Simulation summary

r²SCAN+rVV10, against HSE06's band edges predicts that Cu substituting for Zn (CuZn) in tetragonal ZnIn2Se4 in I-4, no. 82 has an ionisation energy of the Cu acceptor (EA − E_VBM) of 1.01 eV and a min(ET − EV, EC − ET) for the deepest defect level of 0.93 eV.